Simulation summary

rhombohedral Ti3S [R-3c]; HSE06; softest optical mode frequency at q = 0 (negative if unstable) -38.79 cm^-1
rhombohedral Nb2CSe2 [R-3m]; r2SCAN+D3(BJ); volume 17.3 A^3/atom
Zr5Ge3/Ge (001) contact; r2SCAN with HSE06 band edges; Schottky barrier height for electrons 0.56 eV; Schottky barrier height for holes 0.10 eV
monoclinic SnPtPd [P21/m]; r2SCAN; calculated VBM–CBM gap 0.00 eV
orthorhombic IrRu4Co [Amm2]; r2SCAN; Co 3d PDOS at EF (states/eV/Co atom) 0.99; Ru 4d PDOS at EF (states/eV/Ru atom) 0.78; Ir 5d PDOS at EF (states/eV/Ir atom) 0.62
tetragonal In2Ba4Te2S5 [P4/mbm]; r2SCAN+rVV10; linear thermal expansion coefficient αa at 300 K 18.2 ppm/°C; linear thermal expansion coefficient αb at 300 K 18.2 ppm/°C; axial thermal expansivity αc at 300 K 11.3 ppm/°C
γ2-Al8Mn5 [R3m], (10-11) slab; BEEF-vdW, on RPBE's structures; H adsorption energy (BEEF-vdW) -0.19 eV; S adsorption energy (BEEF-vdW) -2.55 eV; E_ads(H) − E_ads(S) (BEEF-vdW) 2.36 eV
orthorhombic In4TlI4Br [Immm]; PBEsol; calculated VBM–CBM gap 0.90 eV
orthorhombic CrNdO3; r2SCAN+U shifted to the HSE06 gap; RI at 589 nm (along a) 2.19; refractive index nb at 589 nm 2.17; refractive index n in the crystallographic c direction at λ = 589 nm 2.20
rhombohedral Bi2AuK2Rb3 [R-3m]; r2SCAN+rVV10; splitting of the top two valence bands 0.00 eV
wurtz-kesterite SnZnLi2S4; r2SCAN; second-order elastic constant C11 81.1 GPa; second-order elastic constant C12 24.1 GPa; second-order elastic constant C13 24.2 GPa; second-order elastic constant C22 72.7 GPa; second-order elastic constant C23 32.6 GPa; second-order elastic constant C33 62.3 GPa
CuGeF6 [R-3]; PBEsol; N(E) within ~0.2 eV of EF 0.556 states/eV per atom; spin polarization near the Fermi level -100 %; largest atomic spin magnetic moment 0.773 Bohr magnetons